DFT results

We ran GGA-PBEsol on CoPd2PtSe6 (space group R-3, #148) and found that its unit cell volume (hexagonal axes) is 558.3 Å³ and its number of formula units Z is 3. We ran GGA-PBE on Al4P3As (space group I212121) and found that its unit cell volume is 687.9 Å³ and its number of formula units Z is 4. When W3Mo (space group Pm-3n, #223) is calculated with r²SCAN, the unit cell volume is 128.6 Å³, the number of formula units Z is 2 and the volume per atom is 16.07 Å³. When Zr7Te (space group Fm-3m) is calculated with r²SCAN, the unit cell volume (Z = 4) is 722.6 Å³ and the volume per atom is 22.58 Å³. We ran r2SCAN+D3(BJ) on ZrSn2S2Se4 (space group P3m1, #156) and found that its unit cell volume (Z = 1) is 225.0 Å³ and its volume per atom is 25.00 Å³. We ran PET-OMat-S (machine-learned potential) on CaCoCu2 (space group R3m) and found that its unit cell volume (hexagonal axes) is 213.3 Å³, its number of formula units Z is 3 and its volume per atom is 17.77 Å³. We ran DFT-LDA on In3GaSe2S2 (space group P3m1, #156) and found that its unit cell volume is 204.7 Å³ and its number of atoms in the cell is 8. We ran r²SCAN on PtAuAg2 (space group Pmm2) and found that its unit cell volume (4 atoms) is 66.81 Å³. We ran MACE-MPA-0 (machine-learned potential) on Na2Li2ZrO4 (space group C2/m, #12) and found that its unit cell volume is 227.2 Å³ and its number of formula units Z is 2. When MnAlSi (space group I4mm) is calculated with HSE, the unit cell volume (Z = 2) is 70.43 Å³ and the volume per atom is 11.74 Å³. When CoRhO3 (space group R3c, #161) is calculated with r²SCAN, the unit cell volume (hexagonal axes) is 284.7 Å³ and the number of atoms in the cell is 30. When MgCdZnS3 (space group P3m1) is calculated with GGA-PBEsol, the unit cell volume (6 atoms) is 132.6 Å³. When Mo7Ir3 (space group P3m1, #156) is calculated with MACE-MPA-0 (machine-learned potential), the unit cell volume (Z = 1) is 152.5 Å³ and the volume per atom is 15.25 Å³. When HfNb3 (space group Immm) is calculated with r²SCAN, the unit cell volume (8 atoms) is 151.5 Å³ and the volume per atom is 18.94 Å³. When YScGe2 (space group Pm, #6) is calculated with HSE, the unit cell volume is 83.58 Å³, the number of atoms in the cell is 4 and the volume per atom is 20.90 Å³. When WNbCSi (space group R3m, #160) is calculated with optB88-vdW, the unit cell volume (hexagonal axes, 12 atoms) is 166.7 Å³. When Hf2PtS2Se4 (space group Cm, #8) is calculated with MACE-MPA-0+D3(BJ) (machine-learned potential), the unit cell volume (Z = 2) is 400.5 Å³. We ran r2SCAN+D4 on Sb4As2Te3 (space group C2, #5) and found that its unit cell volume is 526.5 Å³ and its number of atoms in the cell is 18. We ran DFT-LDA on Au2Cl3 (space group R-3c, #167) (remark: doubtful) and found that its unit cell volume (hexagonal axes) is 642.0 Å³ and its number of formula units Z is 6. When Hf4NbN5 (space group I4/mmm, #139) is calculated with PET-MAD-S 1.6 (machine-learned potential), the unit cell volume (Z = 2) is 229.9 Å³. When Li3AlP2 (space group Ibam) is calculated with r²SCAN, the unit cell volume is 392.7 Å³ and the number of formula units Z is 4. When SrRhPdO6 (space group P312, #149) is calculated with N12, the unit cell volume is 123.1 Å³, the number of atoms in the cell is 9 and the volume per atom is 13.67 Å³. We ran GGA-PBEsol on HfZrCuZn (space group P4mm, #99) and found that its unit cell volume (Z = 1) is 68.25 Å³ and its volume per atom is 17.06 Å³. We ran r2SCAN+SOC on ScLaZnIn (space group F-43m, #216) and found that its unit cell volume is 399.4 Å³ and its number of atoms in the cell is 16.